Simulation summary

Compound	Symmetry	Method	Calculated gap of one spin [eV]
IrMnO₄	I4₁md	DFT-HSE06	2.40